Sr$_{2}$PdNiAs$_{4}$(010) in Amm2 (11.1 Å film) was studied in vdW-DF3-opt2, where its work function φ equals 3.90 eV. Within DFT (r2SCAN), YRh$_{3}$Si$_{2}$(101) in Imma (2 Si termination above YRh$_{2}$) is found to have a work function φ of 4.50 eV. The (11-20) surface of Cs3K2AuAs2 in R-3m (6.0 Å film) was studied in N12, where its work function φ equals 1.11 eV. Within DFT (PBEsol), the (111) surface of Ti3Cu in Pm-3n is found to have a work function φ of 3.59 eV. La$_{2}$InBi$_{5}$(110) in Cmmm (a half-occupied layer of Bi termination above La) was studied in r2SCAN+rVV10, where its work function φ equals 4.18 eV. The (211) surface of La3MgN in Pm-3m was studied in DFT (r2SCAN), where its work function φ equals 2.53 eV. LaRh$_{3}$Si$_{2}$(10$\bar{1}$0) in P6/mmm (a half-occupied layer of LaRh termination above Si) was studied in DFT (r2SCAN), where its work function φ equals 2.79 eV. Within hybrid DFT (HSE06), CaRhSb$_{2}$(11$\bar{2}$0) in R3m (6.4 Å film) is found to have a work function φ of 3.82 eV. Within r2SCAN+rVV10, CaY$_{3}$In$_{4}$(10$\bar{1}$0) in R$\bar{3}$m is found to have a work function φ of 3.34 eV. Hf$_{3}$ZrGa$_{2}$(111) in Fmm2 (Hf termination above Ga, Hf and Zr) was studied in DFT (r2SCAN), where its work function φ equals 3.74 eV. Pd$_{5}$Ag(010) in Cmmm (11.7 Å film) was studied in hybrid DFT (HSE06), where its work function φ equals 5.06 eV. Within DFT (r2SCAN), the (102) surface of Rh3ZnGa2 in P4/mmm is found to have a work function φ of 4.54 eV. GeTe$_{3}$(10$\bar{1}$0) in P$\bar{3}$m1 was studied in r2SCAN+rVV10, where its work function φ equals 4.79 eV. Nb$_{6}$RuZn(321) in Pm$\bar{3}$ was studied in DFT (r2SCAN), where its work function φ equals 3.81 eV. Within DFT (r2SCAN), the (11-21) surface of PrPdPb in P-62m (ending in 2 Pd over 2 Pr) is found to have a work function φ of 3.39 eV. Sr$_{2}$Ni$_{2}$As$_{2}$N(010) in C2/m (7.9 Å film) was studied in r2SCAN+rVV10, where its work function φ equals 3.81 eV. Within DFT (r2SCAN), TaSi$_{2}$(101) in I4/mmm (Si termination above Ta) is found to have a work function φ of 4.90 eV. Experimentally, TaSi2 (P6222) has a work function of 4.71 eV (298 K). Within DFT (r2SCAN), Zr$_{4}$Ag(110) in I4/m (10.0 Å film) is found to have a work function φ of 3.32 eV. Within DFT (r2SCAN), the (105) surface of SmRh2Ge2 in I4/mmm is found to have a work function φ of 3.92 eV. Within MS0, the (0001) surface of MoGe2 in P6222 (6.7 Å film) is found to have a work function φ of 4.35 eV. Within BEEF-vdW, Hf$_{3}$Si$_{2}$(100) in P4/mbm (17.4 Å film) is found to have a work function φ of 4.06 eV. Within DFT (r2SCAN), hexagonal Pd$_{2}$Ge(0001) in P$\bar{6}$2m (Pd$_{3}$Ge termination above Pd$_{3}$Ge$_{2}$) is found to have a work function φ of 4.58 eV. Within DFT (r2SCAN), ThRhSn(10$\bar{1}$0) in P$\bar{6}$2m (ThRhSn termination above Sn) is found to have a work function φ of 3.64 eV. Within DFT (r2SCAN), Ti$_{3}$Co$_{5}$B$_{2}$(310) in P4/mbm (a half-occupied layer of Co termination above CoB, Ti, Ti, Ti$_{2}$Co$_{2}$B$_{2}$, Ti, Ti, CoB, 2 Co, 2 Co, 2 Co, CoB, Ti, Ti, Ti$_{2}$Co$_{2}$B$_{2}$, Ti, Ti, CoB, 2 Co and 2 Co) is found to have a work function φ of 4.26 eV. CdSnSb$_{2}$(101) in I$\bar{4}$2d (Cd termination above Sb and Sn) was studied in r2SCAN+rVV10, where its work function φ equals 4.75 eV. Within DFT (r2SCAN), Zr$_{2}$Cr$_{4}$Si$_{5}$(121) in Ibam is found to have a work function φ of 3.68 eV. Co$_{5}$Ir(001) in C2/m (a half-occupied layer of Ir termination above Co) was studied in DFT (r2SCAN), where its work function φ equals 4.64 eV. The (011) surface of La3Ni3Si7 in Amm2 (ending in Si over Ni, Si, La, Si and Si) was studied in DFT (r2SCAN), where its work function φ equals 4.14 eV. Within optB88-vdW, a (10-10) film of La$_{3}$RhNi$_{2}$Sn$_{3}$ (about 13 Å thick (on the ordered crystal's own axes), with Y for the outermost La) is found to have a work function φ of 3.42 eV. Gd$_{4}$Ru$_{6}$O$_{19}$(211) in I23 (O termination above O (out of RuO), GdO$_{3}$ and RuO) was studied in DFT (r2SCAN), where its work function φ equals 5.17 eV. The (10-10) surface of Ru2Ir2CuAl3 in R-3m (6.1 Å film) was studied in DFT (PBEsol), where its work function φ equals 4.74 eV. Within DFT (r2SCAN), orthorhombic perovskite EuNbO$_{3}$(110) (Nb termination above O) is found to have a work function φ of 3.11 eV.